Calculated properties

When carborundum (SiC) (P$\bar{4}$m2) is calculated with r²SCAN, the volume of the conventional unit cell is 84.46 Å³, the number of atoms in the cell is 8 and the volume per atom is 10.56 Å³.

We ran GGA-PBEsol on CdTi (P4/nmm) and found that its cell volume V (4 atoms) is 72.73 Å³ and its volume per atom is 18.18 Å³.

When C$_{2}$V$_{3}$Mo (P$\bar{3}$m1) is calculated with r²SCAN, the volume of the unit cell is 134.4 Å³ and the number of formula units Z is 2.

We ran GGA-PBEsol on CaCdGe (P-62m) and found that its unit cell volume is 201.3 Å³ and its number of formula units Z is 3.

We ran optPBE-vdW on PdPtCuTa (I$\bar{4}$m2) and found that its conventional cell volume is 121.8 Å³ and its number of atoms in the cell is 8.

We ran r²SCAN on Hf$_{4}$Sc$_{2}$RbB$_{10}$O$_{2}$ (P$\bar{6}$m2) and found that its unit-cell volume (19 atoms) is 206.3 Å³.

We ran rVV10 on Ti4MoS5Se5 (P3m1) and found that its conventional cell volume (15 atoms) is 310.6 Å³ and its volume per atom is 20.71 Å³.

We ran r²SCAN on BiLiO$_{2}$ (P2/c) and found that its conventional cell volume is 234.4 Å³ and its number of formula units Z is 4.

We ran MACE-MPA-0 (machine-learned potential) on AgKSiO$_{3}$ (C2/c) and found that its unit cell volume is 368.9 Å³ and its number of atoms in the cell is 24.

When AuSrAs (P6$_{3}$/mmc) is calculated with PET-OMAD-S (machine-learned potential), the unit cell volume is 144.5 Å³, the number of atoms in the cell is 6 and the volume per atom is 24.09 Å³.

We ran r²SCAN on InRuSc$_{2}$ (P4/mmm) and found that its unit-cell volume (4 atoms) is 77.46 Å³.

We ran r²SCAN on Al$_{3}$O$_{6}$B (Pm) and found that its volume of the unit cell (30 atoms) is 321.9 Å³.

When WC-type hafnium monosulfide (P$\bar{6}$m2) is calculated with r²SCAN, the unit-cell volume (Z = 1) is 34.24 Å³.

When Zn$_{7}$CdS$_{5}$Se$_{3}$ (P3m1) is calculated with r²SCAN, the volume of the unit cell is 343.3 Å³, the number of atoms in the cell is 16 and the volume per atom is 21.46 Å³.

When Zr$_{2}$SrBaO$_{6}$ (P4/mmm) is calculated with GGA-PBEsol, the cell volume V is 143.1 Å³ and the number of formula units Z is 1.

We ran GGA-PBEsol on CoRhMnSi (F$\bar{4}$3m) and found that its cell volume is 191.1 Å³, its number of formula units Z is 4 and its volume per atom is 11.94 Å³.

When Ba2CaMgZn2Se6 (C2/m) is calculated with r²SCAN, the unit-cell volume is 636.9 Å³ and the number of formula units Z is 2.

When NH4I (Imm2) is calculated with r2SCAN+D3(BJ)-ATM, the cell volume V (Z = 2) is 187.6 Å³.

We ran r²SCAN on YInSe2 (R3m) and found that its unit cell volume (hexagonal axes, Z = 3) is 346.0 Å³.

When SnPd$_{2}$ (P6$_{3}$/mmc) is calculated with GGA-PBE, the cell volume V is 103.4 Å³ and the number of atoms in the cell is 6.

When Cu$_{3}$MnMg$_{2}$ (R$\bar{3}$m) is calculated with r²SCAN, the volume of the conventional unit cell (hexagonal axes, 18 atoms) is 270.4 Å³.

We ran GGA-PBE on Al (Fm-3m) and found that its cell volume V is 65.94 Å³, its number of atoms in the cell is 4 and its volume per atom is 16.49 Å³.

When InCsTe$_{2}$ (I$\bar{4}$m2) is calculated with GGA-PBEsol, the unit cell volume is 310.7 Å³ and the number of atoms in the cell is 8.

When Pd$_{3}$Hf$_{2}$Si$_{4}$ (P$\bar{3}$m1) is calculated with AM05, the unit-cell volume (Z = 1) is 158.4 Å³.

When MgAg2PbS4 (P-42m) is calculated with r²SCAN, the volume of the unit cell (Z = 1) is 196.4 Å³.

When ZrCu$_{2}$STe$_{2}$ (C2/m) is calculated with MACE-MPA-0 (machine-learned potential), the cell volume V is 570.1 Å³ and the number of atoms in the cell is 24.

When Cd$_{2}$Na$_{4}$CS$_{2}$ (P4/mmm) is calculated with GGA-PBE, the unit cell volume is 191.8 Å³, the number of formula units Z is 1 and the volume per atom is 21.31 Å³.

We ran MACE-MPA-0 (machine-learned potential) on calcite calcium carbonate and found that its volume of the conventional unit cell (hexagonal axes) is 378.5 Å³, its number of atoms in the cell is 30 and its volume per atom is 12.62 Å³.

We ran GGA-PBE on NaCrO2 (C2/m) and found that its unit cell volume is 83.13 Å³, its number of atoms in the cell is 8 and its volume per atom is 10.39 Å³.

We ran GGA-PBE on L12 scandium trialuminide and found that its conventional cell volume (Z = 1) is 69.19 Å³ and its volume per atom is 17.30 Å³.

When brownmillerite In$_{2}$Sr$_{2}$O$_{5}$ is calculated with GGA-PBEsol, the conventional cell volume is 558.0 Å³ and the number of atoms in the cell is 36.

We ran HSE on NaZnSO$_{4}$F (C2/c) and found that its conventional cell volume (Z = 4) is 378.9 Å³.